Simulation summary

## MgZnAl4O8 in Cm, No. 8
SevenNet-l3i5 (machine-learned potential) results
unit-cell volume (28 atoms): 281.3 Å³

## Li2LaCu3Ru2O12 in Pn-3, No. 201
r2SCAN+U results
unit-cell volume (40 atoms): 408.4 Å³
volume per atom: 10.21 Å³

## Mg2Te3O8 in C2/c, No. 15
DFT-r2SCAN results
unit-cell volume: 755.6 Å³
number of atoms in the cell: 52

## Ga3AlN4 in Cm, No. 8
MACE-MPA-0 (machine-learned potential) results
unit-cell volume: 183.1 Å³
number of formula units Z: 2

## GeTe in P3m1, No. 156
vdW-DF-C09 results
unit-cell volume: 60.53 Å³
number of formula units Z: 1

## Ti3MoSi2Ge2 in Pmm2, No. 25
DFT-PBEsol results
unit-cell volume (Z = 1): 120.4 Å³

## Ba3SrAg4Se6 in Cm, No. 8
SevenNet-0 (machine-learned potential) results
unit-cell volume (28 atoms): 799.7 Å³

## β-Zn2P2O7
MACE-MPA-0+D3(BJ) (machine-learned potential) results
unit-cell volume: 240.7 Å³
number of atoms in the cell: 22

## Cs3TlBr4 in P2/c, No. 13
r2SCAN+rVV10 results
unit-cell volume (16 atoms): 705.3 Å³
volume per atom: 44.08 Å³

## alpha-InCl in P213, No. 198
DFT-HSE06 results
unit-cell volume (64 atoms): 1986 Å³

## Ag2BrI in R3m, No. 160
DFT-PBEsol results
unit-cell volume (hexagonal axes): 377.5 Å³
number of formula units Z: 3
volume per atom: 31.46 Å³

## KSr3SnSb in Pmc21
r2SCAN+rVV10 results
unit-cell volume: 451.4 Å³
number of formula units Z: 2

## InTe in P63/mmc, No. 194
PBEsol+D3(BJ) results
unit-cell volume (Z = 4): 264.6 Å³

## double perovskite La2CoIrO6
PBE+U results
unit-cell volume: 257.4 Å³
number of atoms in the cell: 20

## Y2InSe in Cmcm, No. 63
r2SCAN+rVV10 results
unit-cell volume (16 atoms): 412.6 Å³
volume per atom: 25.79 Å³

## Au2PSe4 in I-42m, No. 121
DFT-r2SCAN results
unit-cell volume (14 atoms): 355.9 Å³

## CuO in P42/mmc, No. 131
DFT-PBE results
unit-cell volume (Z = 2): 44.76 Å³

## InGaAlN3 in P3m1, No. 156
DFT-r2SCAN results
unit-cell volume: 74.53 Å³
number of atoms in the cell: 6

## NbCoPd4 in Amm2, No. 38
DFT-PBEsol results
unit-cell volume (Z = 2): 170.9 Å³
volume per atom: 14.24 Å³

## SrAlGe in P-6m2, No. 187
PET-OMat-S (machine-learned potential) results
unit-cell volume: 77.29 Å³
number of formula units Z: 1
volume per atom: 25.76 Å³

## La4MoSbSe2 in P2/m
HISS results
unit-cell volume: 246.9 Å³
number of formula units Z: 1

## MgAu2O4 in I41/a, No. 88
optPBE-vdW results
unit-cell volume (28 atoms): 342.9 Å³

## Ca3SnV12O32 in P1, No. 1
DFT-HSE06 results
unit-cell volume (Z = 1): 659.5 Å³
volume per atom: 13.74 Å³

## niningerite (MgS)
DFT-PBE results
unit-cell volume (Z = 4): 146.6 Å³